DFT results

compound, space group, case, measured, functional, result
SrAu₂F₈, I422, -, -, r2SCAN meta-GGA, entropy of lattice vibrations at 50 K 47 J/(mol K); entropy of lattice vibrations at 100 K 119 J/(mol K); entropy of lattice vibrations at 200 K 235 J/(mol K); entropy of lattice vibrations at 298 K 322 J/(mol K); entropy of lattice vibrations at 600 K 496 J/(mol K); entropy of lattice vibrations at 1000 K 632 J/(mol K)
Cu2C3S3, P-1, -, -, r2SCAN meta-GGA, formation energy relative to the convex hull 177 meV atom⁻¹; cohesion energy 4.91 eV per atom; density of states at the Fermi energy 0.14 per eV per atom; γ_bare 2.56 mJ/(mol K²); mass density 3.65 g/cc
SrF2, P-62m, -, "SrF2 (Fm-3m): heat capacity 69.9 J/(mol K) (polycrystal, cast)", "r2SCAN, harmonic, at constant volume", harmonic heat capacity C_V at 298 K (r2SCAN) 67.8 J/(mol K)
Ti₄C₂SbS, P6̄m2, -, -, r2SCAN meta-GGA, formation energy relative to the convex hull 8 meV atom⁻¹; cohesion energy 6.03 eV per atom; density of states at the Fermi energy 0.43 per eV per atom; γ_bare 8.08 mJ/(mol K²); mass density 5.60 g/cc; E_form (SOC) -1.095 eV per atom
CaY₂Cu₂, P4/mbm, -, -, r2SCAN meta-GGA, formation energy relative to the convex hull 102 meV atom⁻¹; cohesion energy 3.71 eV per atom; density of states at the Fermi energy 1.11 per eV per atom; γ_bare 13.05 mJ/(mol K²); mass density 4.72 g/cc
BaSc2S4, Cmcm, -, -, r2SCAN meta-GGA, C_v(50 K) 37.1 J/(mol K); C_v(100 K) 95.2 J/(mol K); C_v(200 K) 145.6 J/(mol K); C_v(298 K) 160.3 J/(mol K); C_v(600 K) 170.8 J/(mol K); C_v(1000 K) 172.9 J/(mol K)
Sc2Ti2GaGe, P4mm, 1 + 1 superlattice, -, PBEsol+DMFT, Sommerfeld parameter γ 19.680 mJ/(mol K²)
TiNbMo₂, Fm3̄m, -, -, r2SCAN meta-GGA, formation energy relative to the convex hull 48 meV atom⁻¹; cohesion energy 5.67 eV per atom; density of states at the Fermi energy 1.13 per eV per atom; γ_bare 10.64 mJ/(mol K²); mass density 8.54 g/cc
Sr₂NiSn₆, P3̄m1, -, -, r2SCAN meta-GGA, formation energy relative to the convex hull 61 meV atom⁻¹; cohesion energy 3.48 eV per atom; density of states at the Fermi energy 0.42 per eV per atom; γ_bare 9.00 mJ/(mol K²); mass density 6.60 g/cc; E_form (SOC) -0.387 eV per atom
NbCo₂Pt, P4/mmm, lattice parameters set to VCo₂Pt values, -, PBEsol+DMFT, Sommerfeld parameter γ 14.932 mJ/(mol K²)
CaLaNi₂Si₄, Amm2, -, -, PBEsol+DMFT, Sommerfeld parameter γ 7.400 mJ/(mol K²)
Ni₃InSn₂, P6/mmm, -, -, PBEsol+DMFT, Sommerfeld parameter γ 5.202 mJ/(mol K²)
HfZrTiNiPd₃As₄, Pm, -, -, r2SCAN meta-GGA, formation energy relative to the convex hull 19 meV atom⁻¹; cohesion energy 4.94 eV per atom; density of states at the Fermi energy 0.10 per eV per atom; γ_bare 2.5 mJ/(mol K²); mass density 8.81 g/cc; E_form (SOC) -0.828 eV per atom
(110) V₂WFe surface, Fm3̄m, thickness t = 4.2 Å, -, PBEsol+DMFT, Sommerfeld parameter γ 16.012 mJ/(mol K²)
Y₂Pd₃AuSi₄, P4̄m2, -, -, r2SCAN meta-GGA, formation energy relative to the convex hull 0.0 meV atom⁻¹; cohesion energy 5.16 eV per atom; density of states at the Fermi energy 0.36 per eV per atom; γ_bare 8.4 mJ/(mol K²); mass density 7.75 g/cc; E_form (SOC) -0.897 eV per atom
Rh₂CoAl, P4/mmm, -, -, r2SCAN meta-GGA, formation energy relative to the convex hull 50 meV atom⁻¹; cohesion energy 5.35 eV per atom; density of states at the Fermi energy 0.55 per eV per atom; γ_bare 5.16 mJ/(mol K²); mass density 9.30 g/cc